DFT results

G0W0@r2SCAN run on rhombohedral O3SbSc (#148), start: r²SCAN, carriers: holes finished: G₀W₀ quasiparticle hole mass in the direction of smallest mass = 1.46 m₀, mh* (G0W0, heaviest direction) = 1.56 m₀, assured DOS mass md* for holes from G₀W₀ = 1.65 m₀, hole complexity factor (G0W0) = 1.1, assured G₀W₀ valence-band complexity factor = 1.1